We ran r²SCAN with HSE06 band edges on Cl_O in UPbO4 [Pbcm, No. 57] (8e Wyckoff site, (x, y, z) = (0.3, 0.09, 0.58)) and found that its emission FWHM at 300 K for hole capture in charge state 0 is 0.58 eV. We ran HSE06 on Mg_Li in Nb7TaLi8O24 [R3, No. 146] (at (0.17, 0.83, 0.33) on the 9b Wyckoff position) (remark: further charges may be stable) and found that its emission FWHM at 300 K for hole capture in charge state 0 is 0.58 eV. We ran r²SCAN with HSE06 band edges on Cr_Mg in ordered Mg0.25Zn0.75Se [P-43m, No. 215] and found that its emission FWHM at 300 K for electron capture in charge state +1 is 0.31 eV. When In_Sn in SnAl4O7 [Pmn21, No. 31] is calculated with r²SCAN with HSE06 band edges, the emission FWHM at 300 K for hole capture in charge state -1 is 0.66 eV.